crystal  space group  method  remark  result  expt.
OsOCl2  Immm  HSE06 hybrid DFT  -  computed min. direct gap 1.87 eV  -
HfSrLi2Cl8  P-1  HSE06 hybrid DFT  -  computed min. direct gap 5.14 eV; computed Eg (with SOC) 4.93 eV; computed minimum vertical band gap in the presence of SOC 5.10 eV  -
KCu(HSeO3)2Cl  P2/c  r²SCAN+U  -  computed min. direct gap 2.17 eV  -
MoCu2O4  Fddd  HSE06 hybrid DFT  -  computed min. direct gap 2.17 eV; computed Eg (with SOC) 2.03 eV  -
VLi2Br4  Cmmm  r²SCAN+U  -  computed min. direct gap 3.20 eV  -
AmCm(PO4)2  I-4m2  HSE06 hybrid DFT  -  computed min. direct gap 3.44 eV  -
BeSr2Si2O7  P-42_1m  HSE06 hybrid DFT  -  computed min. direct gap 7.00 eV  -
Mg(IO3)2·H2O  P2_1/c  r²SCAN0  -  computed min. direct gap 6.43 eV; D_calc 3.98 g/cc; formation energy ΔEcp relative to the most competing phases 29 meV atom⁻¹  -
InKSiS4  Cmcm  HSE06 hybrid DFT  -  computed min. direct gap 2.82 eV; computed Eg (with SOC) 2.74 eV  -
Na2CaCeTe4  P2/m  HSE06 hybrid DFT  -  computed min. direct gap 1.46 eV; computed Eg (with SOC) 0.90 eV; computed minimum vertical band gap in the presence of SOC 1.24 eV  -
RhTlCl6  C2  r²SCAN+rVV10  -  computed min. direct gap 1.93 eV; computed Eg (with SOC) 1.88 eV  -
CeCs2O3  Cmc2_1  HSE06+D3  -  computed min. direct gap 4.18 eV; computed Eg (with SOC) 4.02 eV; D_calc 5.50 g/cc; formation energy ΔEcp relative to the most competing phases -30 meV atom⁻¹  -
ZnInAlS4  I-4  HSE06 hybrid DFT  -  computed min. direct gap 3.33 eV  -
CsMg4P3  P4/mmm  r²SCAN+rVV10  -  computed min. direct gap 1.76 eV  -
K2TlNpO5  Immm  HSE06 hybrid DFT  -  computed min. direct gap 2.85 eV; computed Eg (with SOC) 2.28 eV; computed minimum vertical band gap in the presence of SOC 2.53 eV  -
Cu2KRb3F9  P-3m1  HSE06 hybrid DFT  -  computed min. direct gap 1.00 eV  -
HgCo2S4  Fd-3m  HSE06 hybrid DFT  -  computed min. direct gap 2.00 eV; computed Eg (with SOC) 1.36 eV; computed minimum vertical band gap in the presence of SOC 1.97 eV  -
PuPbKCl6  P4_2nm  HSE06 hybrid DFT  -  computed min. direct gap 3.54 eV  -
TiZn2O4  Imma  HSE06 hybrid DFT  -  computed min. direct gap 3.40 eV  TiZn2O4 (cubic inverse spinel, Fd-3m): optical gap 3.44 eV (direct Tauc plot, phase assigned within multiphase powder, diffuse reflectance Tauc plot)
ordered Rb0.5K0.5S  P-62m  HSE06 hybrid DFT  -  computed min. direct gap 2.83 eV; computed Eg (with SOC) 2.63 eV  -
Ni2Sr3O5  Immm  r²SCAN+U  -  computed min. direct gap 0.90 eV  -
Sr2TmReO6  Fm-3m  HSE06 hybrid DFT  4f levels left out  computed min. direct gap 1.31 eV  -
Ba(ClO4)2·3H2O  P63/m  r2SCAN meta-GGA  -  computed min. direct gap 6.48 eV  -
ordered Sn0.75Ge0.25Br2  R-3m  HSE06 hybrid DFT  -  computed min. direct gap 2.67 eV; computed Eg (with SOC) 2.61 eV; computed minimum vertical band gap in the presence of SOC 2.61 eV  -